Simulation summary

Calculations on C$_2$H$_6$Br$_5$SeTa (space group Cmc2$_1$) with rVV10 yield a ΔH$_f$ of -0.60 eV per atom.

Calculations on Mg$_3$RuAg$_2$In$_3$ (space group P-62m) with r2SCAN yield an electron occupation of the 4d subshell per ruthenium atom of 7.7, a mean energy of the filled ruthenium 4d states measured from the Fermi level of -1.77 eV, an electron occupation of the 4d subshell per silver atom of 9.8, a mean energy of the filled silver 4d states measured from the Fermi level of -5.46 eV, an electron occupation of the 5s subshell per indium atom of 1.3 and a mean energy of the filled indium 5s states measured from the Fermi level of -5.91 eV.

With PBEsol, we obtain for Ca2Zn2SiAs (space group P-6m2) a N(E) within ~0.2 eV of E$_F$ of 0.535 states/eV per atom, a polycrystalline shear modulus in the Voigt-Reuss-Hill approximation of 31.41 GPa, an isotropic Young's modulus in the Voigt–Reuss–Hill (VRH) scheme of 79.17 GPa, a c$_{11}$ of 127.7 GPa, a c$_{12}$ of 49.16 GPa and a c$_{13}$ of 33.42 GPa.

With r²SCAN+rVV10, we obtain for C$_{10}$H$_{13}$BrO$_2$ (space group P2$_1$) an average electron effective mass of 24.00 m0.

With HSE06, we obtain for YCuF$_6$ (space group R-3) (remark: doubtful: it relaxed to a cell whose proportions differ from the given one's by over 8%) a calculated VBM–CBM gap of 3.93 eV.

With BLYP, we obtain for HgAl$_4$As$_4$Se (space group R3m) a hole effective mass m$_h$* harmonically averaged over directions of 0.298 m0.

Calculations on Rb6OSI2 (space group Fm-3m) with r²SCAN+SOC yield an energy separation between the VBM and the split-off band of 0.014 eV, an energy separation of the spin-split valence bands of 0.00 meV, a spin-splitting coefficient α$_{VB}$ of 0.00 eV Å, a spin splitting of the conduction band of 0.00 meV and a spin-splitting parameter α of the conduction band of 0.00 eV Å.

With r²SCAN+rVV10, we obtain for TiNb2Se2S4 (space group R3m) a mean energy of the filled sulfur 3p states measured from the Fermi level of -3.19 eV.